Computed values

NiPtSi$_2$ in Pmc2$_1$; r²SCAN; conventional cell volume 107.6 Å³; number of atoms in the cell 8; volume per atom 13.45 Å³
carbon tetraiodide in I$\bar{4}$2m; PBEsol+D3(BJ); conventional cell volume (Z = 2) 316.6 Å³; volume per atom 31.66 Å³
wurtzite cadmium selenide in P6$_3$mc; HSE06+D3; conventional cell volume (Z = 2) 110.9 Å³; volume per atom 27.73 Å³
Mo$_3$TaW$_2$ in P4mm; GGA-PBEsol; conventional cell volume 94.69 Å³; number of formula units Z 1
Al$_3$Hf$_2$Mo in R$\bar{3}$m; r²SCAN; conventional cell volume (hexagonal axes) 313.0 Å³; number of formula units Z 3
Cu$_9$Li$_5$S$_9$ in P3m1; r²SCAN; conventional cell volume (Z = 1) 354.0 Å³; volume per atom 15.39 Å³
Th2Re3Tc in P63/mmc; r²SCAN; conventional cell volume (Z = 2) 235.3 Å³
beta-Sn in I41/amd; GFN1-xTB (tight binding); conventional cell volume (4 atoms) 88.92 Å³
Ni$_2$PtW in I$\bar{4}$m2; PET-OMat-S (machine-learned potential); conventional cell volume 105.1 Å³; number of formula units Z 2; volume per atom 13.13 Å³
TiMoCu in P4/nmm; GGA-PBEsol; conventional cell volume 85.10 Å³; number of atoms in the cell 6; volume per atom 14.18 Å³
As$_2$GaIn in P3m1; GGA-PBEsol; conventional cell volume 101.7 Å³; number of formula units Z 1
Ag$_3$HfKTe$_4$ in P$\bar{4}$3m; HSE; conventional cell volume (Z = 1) 325.4 Å³; volume per atom 36.15 Å³
ε-indium monoselenide; r²SCAN+rVV10; conventional cell volume (Z = 4) 235.5 Å³
PuRh$_3$ in Pm$\bar{3}$m; r²SCAN; conventional cell volume (4 atoms) 64.84 Å³
CuF$_6$Li$_3$ in R3; r²SCAN; conventional cell volume (hexagonal axes, Z = 3) 285.3 Å³
Ca$_2$K$_2$Se$_6$U in C2/m; r²SCAN+rVV10; conventional cell volume 681.6 Å³; number of atoms in the cell 22